{"compound": "Sn₂Ni₇Ca₃", "space_group": "#166", "method": "r2SCAN meta-GGA", "shortest Ni–Ni bond length [angstrom]": 2.44, "dNN(Ni–Sn) [angstrom]": 2.53, "dNN(Ca–Ni) [angstrom]": 3.00, "dNN(Ca–Sn) [angstrom]": 3.10}
{"compound": "CrNbTa₂", "space_group": "#123", "method": "r2SCAN meta-GGA", "absolute local spin moment on Cr including SOC [Bohr magnetons]": 0.76}
{"compound": "ZnSrGe", "space_group": "#194", "method": "r2SCAN meta-GGA", "remark": "metallic, and in good metals electrons carry most of the heat", "ratio of bulk modulus to shear modulus": 1.33, "P-wave velocity VP [km/s]": 4.50, "transverse sound velocity [km/s]": 2.76, "Debye sound velocity vD [km/s]": 3.05, "ΘD [K]": 312, "minimal lattice thermal conductivity (k_min) [W/mK]": 0.66}
{"compound": "Ga₂Sr₃N₄", "space_group": "#52", "system": "300 K", "method": "r2SCAN meta-GGA", "cutoff frequency for 50% of the phonon heat transport in 100 nm grains [cm-1]": 62, "cutoff frequency for 90% of the phonon heat transport in 100 nm grains [cm-1]": 272}
{"compound": "MgPd4Al3", "space_group": "P4/mmm", "method": "r2SCAN meta-GGA", "B0 [GPa]": 150}
{"compound": "Zn₂CuP₂O₈", "space_group": "#2", "system": "neutral V_{Zn}, 26-site supercell", "method": "LDA+U", "net spin magnetisation per cell [Bohr magnetons]": 0.000, "largest on-site spin moment [Bohr magnetons]": 0.033}
{"compound": "NbLi₂O₃", "space_group": "#12", "method": "r2SCAN + SOC", "remark": "The undoped crystal's own electrons and holes change the coefficient by 10 μV/K or more up to 10¹⁸ per cm³ at 600 K and up to 10¹⁹ at 900 K, and the second set's often at heavier doping and lower temperature too. Those values hang on the gap, and on giving electrons and holes the same relaxation time. r2SCAN usually makes a gap too narrow. HSE06 gives these bands a gap of 1.64 eV", "intrinsic Seebeck coefficient along the direction of highest electrical conductivity at 600 K [uV/K]": -48, "intrinsic Seebeck coefficient along the direction of highest electrical conductivity at 900 K [uV/K]": -58, "thermoelectric power of the undoped crystal along its second-best conducting axis at 600 K [uV/K]": 444, "thermoelectric power of the undoped crystal along its second-best conducting axis at 900 K [uV/K]": 373, "Seebeck coeff. (intrinsic, 3rd most conductive direction, 600 K) [uV/K]": -526, "Seebeck coeff. (intrinsic, 3rd most conductive direction, 900 K) [uV/K]": -360}
{"compound": "SnGa₂In", "space_group": "#59", "method": "r2SCAN meta-GGA", "ρλ along the worst axis [×10⁻¹⁶ Ω m²]": 11.1}
{"compound": "Mg2CdO3", "space_group": "P-3m1", "method": "HSE06 hybrid DFT", "theoretical Eg^dir [eV]": 3.83, "crystal density [g/cm³]": 5.49, "energy above the lowest-energy combination of other phases [meV/atom]": 55}
{"compound": "Nb₂ZrIn₂S₆", "space_group": "#155", "method": "r2SCAN+rVV10", "In 5s projected DOS at the Fermi level (states/eV per In atom)": 0.045, "In 5p projected DOS at the Fermi level (states/eV per In atom)": 0.083, "Zr 4d projected DOS at the Fermi level (states/eV per Zr atom)": 1.14, "Nb 4d projected DOS at the Fermi level (states/eV per Nb atom)": 1.24, "S 3p projected DOS at the Fermi level (states/eV per S atom)": 0.11}
{"compound": "C₅H₇Cl₂N₅", "space_group": "#62", "method": "r2SCAN+rVV10", "mean Bader charge on carbon atoms [e]": 1.04, "mean Bader charge on hydrogen atoms [e]": 0.43, "mean Bader charge on nitrogen atoms [e]": -1.34, "mean Bader charge on chlorine atoms [e]": -0.77}
{"compound": "InAgSr", "space_group": "#44", "method": "r2SCAN meta-GGA", "ε2^inter(3 eV)": 6.3, "ε2^inter(5 eV)": 3.9}
{"compound": "wurtzite-kesterite ZnCu₂GeS₄(010) surface", "method": "r2SCAN+rVV10", "surface χ (semilocal DFT) [eV]": 4.13, "surface semi-local DFT ionization potential (IP) [eV]": 5.28}
{"compound": "Nb2AlGa", "space_group": "Fdd2", "method": "DFT-LDA", "remark": "doubtful: it includes the strain energy of another functional's geometry", "energy difference ΔE with respect to the P2/c ordered configuration [meV/atom]": -15.84}
{"compound": "Pt7Ni2", "space_group": "P-31m", "system": "+0.8% biaxial strain in the (11-20) plane", "method": "r2SCAN meta-GGA", "lowest zone-centre optic mode frequency (negative when imaginary) [cm-1]": 60.16}
{"compound": "TiCuF₆", "space_group": "#15", "method": "HSE06 hybrid DFT", "maximum magnitude of the atomic-sphere moment μ(Cu) [Bohr magnetons]": 0.85}
{"compound": "UOTe", "space_group": "#129", "method": "r2SCAN meta-GGA", "volume magnetization μ0M [T]": 0.38, "P(EF) [%]": 65}
{"compound": "Mn₂VZrHf₂Si₄", "space_group": "#8", "system": "+1.6% strain applied along the [010] axis", "method": "DFT (PBEsol)", "V/N [Å3/atom]": 15.0}
{"compound": "Ba4Te3Se", "space_group": "Cmmm", "system": "holes", "method": "HSE06 + SOC", "Seebeck coefficient (1e+18 cm⁻³ doping, 900 K) [uV/K]": 651, "Seebeck coefficient (1e+19 cm⁻³ doping, 900 K) [uV/K]": 453, "Seebeck coefficient (1e+20 cm⁻³ doping, 900 K) [uV/K]": 262, "Seebeck coefficient (1e+21 cm⁻³ doping, 900 K) [uV/K]": 110}
{"compound": "Ca3Mg2Cu2As4", "space_group": "P-3m1", "method": "r2SCAN meta-GGA", "frequency of the highest phonon mode [cm-1]": 340, "average phonon frequency ⟨ω⟩ [cm-1]": 171, "Debye temp. (from avg. phonon frequency) [K]": 327, "largest frequency gap in the phonon band structure [cm-1]": 0, "zero-point energy (ZPE) [meV/atom]": 31.7, "specific isochoric heat capacity cv at T = 298 K [kJ/(kg K)]": 0.432}
{"compound": "MoPt2-type Pt₂W", "system": "-1.5% strain applied along the [100] axis", "method": "DFT (PBEsol)", "lowest zone-centre optic mode frequency (negative when imaginary) [cm-1]": 111.6}
{"compound": "GaPd₃Sr₂Si₄", "space_group": "#115", "method": "r2SCAN meta-GGA", "shear modulus [GPa]": 42.7, "Young's modulus [GPa]": 112, "Poisson ratio": 0.31, "crystal density [g/cm³]": 6.03, "bulk modulus under hydrostatic loading [GPa]": 97.8, "universal anisotropy": 0.32}
{"compound": "V2AlC MAX phase", "space_group": "P63/mmc", "system": "Al and V on each other's sites, charge: 0", "method": "r2SCAN meta-GGA", "E_f (close antisite pair) [eV]": 2.26}
{"compound": "SnAg₃Y₂S₆", "space_group": "#12", "method": "r2SCAN meta-GGA", "lightness (L*)": 59, "CIE a*": -3, "colour coordinate b*": 0.00, "C*": 3}